DFT results

Crystal, Symmetry, Functional, Largest unscreened (instantaneous) local moment along one axis within DMFT [μB], "Largest long-time local moment (z component, paramagnetic DMFT) [μB]", Paramagnetic DFT+DMFT gap [eV]
BeMnO2, P3121, "PBEsol+DMFT at 600 K, paramagnetic", 4.87, 4.86, 4.7
CaO5V2, Pmmn, "r²SCAN+DMFT at 600 K, paramagnetic", 1.56, 0.99, 1.2